Simulation summary

* Th2Bi (space group P4/nmm): r²SCAN cell volume 194.8 Å³, number of atoms in the cell 6